Computed values

Formula  Space group  Method  Birefringence at the HSE06 level  n_HSE06  expt.
monoclinic KPt7(CN)15  No. 5  HSE06, on the structure from r2SCAN, of the electrons alone, at long wavelengths  0.506  1.793  -
rhombohedral PbMg(CO3)2  No. 148  HSE06, on the structure from r2SCAN, of the electrons alone, at long wavelengths  0.214  1.778  -
rhombohedral Y2CO  No. 166  HSE06, on the structure from r2SCAN, of the electrons alone, at long wavelengths  0.805  3.382  -
elpasolite Cs2LiYCl6  Fm-3m  HSE06, on the structure from r2SCAN+rVV10, of the electrons alone, at long wavelengths  0.000  1.680  refractive index = 1.81 (at 305 nm)